Computed values

Crystal, Space group, Method, Result
CoCu3Al4, P3m1, PET-OMat-S (machine-learned potential), volume of the unit cell (Z = 1) 108.8 Å³
Hf2SiGeO8, C222, DFT (r2SCAN), volume of the unit cell 281.4 Å³; number of formula units Z 2; volume per atom 11.73 Å³
TiPd5Hg2, P4/mmm, DFT (PBEsol), volume of the unit cell 125.6 Å³; number of atoms in the cell 8
Al3BAs3Sb, P3m1, DFT (PBEsol), volume of the unit cell 175.3 Å³; number of atoms in the cell 8
ordered Mo0.5W0.5O3, P4/mmm, DFT (LDA), volume of the unit cell 107.6 Å³; number of atoms in the cell 8
Y8Ir6CuAu, I4/mmm, BEEF-vdW, volume of the unit cell (Z = 2) 671.7 Å³
ZrNbFe4, F-43m, PET-OMat-S (machine-learned potential), volume of the unit cell (Z = 4) 333.1 Å³
Pb4Po3Te, Pm-3m, DFT (r2SCAN), volume of the unit cell 292.1 Å³; number of atoms in the cell 8; volume per atom 36.51 Å³